tetragonal perovskite SRO (SrRuO3) in I4/mcm, No. 140, -1% uniaxial strain along [001]; PBEsol+DMFT; Sommerfeld coefficient γ: 37.695 mJ/(mol K²) [experiment: unstrained SrRuO3 (Pnma): Sommerfeld coefficient = 33 mJ/(mol K²)]
Hf4MoCN4 in I4mm; PBEsol+DMFT; Sommerfeld coefficient γ: 11.55 mJ/(mol K²)
Ir2Co2NiAl5 in P2/m, No. 10; PBEsol+DMFT; Sommerfeld coefficient γ: 11.42 mJ/(mol K²)
La2MgIrO6 in P21/c; DFT-r2SCAN; S_vib at 50 K: 16 J/(mol K); S_vib at 100 K: 58 J/(mol K); S_vib at 200 K: 145 J/(mol K); S_vib at 298 K: 218 J/(mol K); S_vib at 600 K: 373 J/(mol K); S_vib at 1000 K: 495 J/(mol K)
VPt4 in I4/m; PBEsol+DMFT; Sommerfeld coefficient γ: 17.880 mJ/(mol K²)
Ge0.19Sb0.36Te0.28S0.17 glass; r2SCAN+rVV10 (remark: a learned potential made the glass); phonon entropy S_ph (T = 300 K): 5.29 k_B per atom; ZPVE: 23.5 meV per atom
amorphous W53B37N5Ta5; DFT-r2SCAN (remark: a learned potential made the glass); Fermi-level density of states: 0.39 per eV per atom; band-structure Sommerfeld coefficient γ_band: 1.09 ×10⁻⁴ k_B/K per atom
beta-zirconium molybdate (ZrMo2O8); DFT-r2SCAN; S_vib at 50 K: 16 J/(mol K); S_vib at 100 K: 54 J/(mol K); S_vib at 200 K: 138 J/(mol K); S_vib at 298 K: 208 J/(mol K); S_vib at 600 K: 366 J/(mol K); S_vib at 1000 K: 497 J/(mol K) [experiment: ZrMo2O8 (cubic, Pa-3): standard entropy = 254.3 J/(mol K) (298.15 K, small chemical and phase impurities present)]